Calculated properties

Crystal & Symmetry & Case & Method & Remark & Result & expt. \\
\hline
GaFr$_2$F$_5$ & No. 123 & - & r2SCAN meta-GGA & - & E$_{hull}$ 0.0 meV per atom; crystal density 5.55 g/cm³; formation enthalpy with spin-orbit coupling -3.002 eV/atom & - \\
Bi$_4$Ag$_3$Y$_3$ & No. 220 & - & r2SCAN+rVV10 & - & mean Y Bader volume 17.5 Å^3; mean Ag Bader volume 23.1 Å^3; mean Bi Bader volume 33.6 Å^3 & - \\
CuAl2-type dimanganese boride & - & - & r2SCANh & - & E$_{form}$ 0.04 eV/atom & formation enthalpy -91.6 kJ/mol (tetragonal, 298 K) \\
cuprous fluoride (CuF) & No. 141 & - & r2SCAN meta-GGA & - & EFG tensor eigenvalue V$_{zz}$ for Cu -3.64 ×10²¹ V/m²; (V$_{xx}$ − V$_{yy}$)/V$_{zz}$ at the Cu site 0.96; Cu NQCC (absolute value) 19.4 MHz; highest nuclear quadrupole resonance frequency of copper 11.1 MHz; EFG tensor eigenvalue V$_{zz}$ for F -10.3 ×10²¹ V/m²; (V$_{xx}$ − V$_{yy}$)/V$_{zz}$ at the F site 0.20 & - \\
BaSr2S3 & P-3m1 & - & r2SCAN+rVV10 & - & pressure coefficient of the band gap dE_g/dP -36.3 meV/GPa; theoretical hydrostatic deformation potential of the gap (dE_g/dlnV) 1.87 eV; theoretical slope of the minimum direct gap vs. ln(V/V$_0$) 2.04 eV; bulk modulus (K) 51.4 GPa & - \\
a-Si$_{0.81}$Al$_{0.12}$B$_{0.07}$O$_{1.9}$ & - & - & r2SCAN+rVV10 & a learned potential made the glass; the cells have voids & harmonic phonon specific heat at 500 K 0.985 J/(g K); harmonic phonon specific heat at 600 K 1.05 J/(g K) & - \\
Ga$_3$Au$_4$AgCa$_2$ & No. 115 & - & r2SCAN meta-GGA & - & EFG tensor eigenvalue V$_{zz}$ for Ca 0.90 ×10²¹ V/m²; (V$_{xx}$ − V$_{yy}$)/V$_{zz}$ at the Ca site 0.25; Ca NQCC (absolute value) 0.891 MHz; highest nuclear quadrupole resonance frequency of calcium 0.190 MHz; EFG tensor eigenvalue V$_{zz}$ for Ag 0.79 ×10²¹ V/m²; (V$_{xx}$ − V$_{yy}$)/V$_{zz}$ at the Ag site 0.00 & - \\
ScNi2 & Fd-3m & (211) surface, no spin & r2SCAN meta-GGA & - & surface energy per unit area 2.10 J/m2 & - \\
MnZn$_2$TeO$_6$ & No. 15 & temperature: 300 K & r2SCAN+U & - & lattice thermal conductivity κ$_L$ of an individual 100 nm crystallite along the a axis 3.2 W/m·K; b-axis lattice thermal conductivity of a single 100 nm grain 4.7 W/m·K; c-axis κ$_{ph}$ within one 100 nm crystallite 5.7 W/m·K & - \\
P4/mmm TiAl(110) on I-42d AgInTe2(001) & - & - & r2SCAN+rVV10 & this method failed a lab check: work of separation & W$_{sep}$ 1.82 J/m2 & - \\
TbHoCF2 & P3m1 & - & r2SCAN meta-GGA & 4f levels left out & E$_{hull}$ 1 meV per atom; crystal density 8.52 g/cm³ & - \\
CsCaHgCl5 & C2/c & - & r2SCAN+rVV10 & - & Cs 5p orbital occupancy per atom 6.0; occupied Cs 5p band centre relative to the VBM -5.70 eV; Hg 5d orbital occupancy per atom 10; occupied Hg 5d band centre relative to the VBM -4.96 eV; Cl 3p orbital occupancy per atom 5.7; occupied Cl 3p band centre relative to the VBM -1.04 eV & - \\
CoMn$_2$Ti & No. 216 & - & r2SCAN meta-GGA & - & unscreened Drude plasma energy 2.62 eV; position of the lowest plasmon resonance 14.59 eV; solar absorptivity of the opaque material 42 %; visible transmittance T$_{vis}$ at a film thickness of 10 nm 18 %; mean imaginary dielectric constant ε₂ due to interband transitions at wavelengths of 800 to 2500 nm 37 & - \\
Cu$_2$Ni$_7$ & No. 12 & - & EAM (force field) & - & volume 11.1 Å³/atom & - \\
Mg2SnSiAs4 & I-4 & - & r2SCAN with spin–orbit coupling & - & undoped thermopower at 900 K with ∇T along a -356 uV/K; intrinsic S$_{cc}$(900 K) -206 uV/K & - \\
WNbS$_4$ & No. 160 & - & r2SCAN+D3(BJ) & - & near-Fermi-level density of states (DOS, window half-width ≈ 0.4 eV) 0.354 states/eV per atom & - \\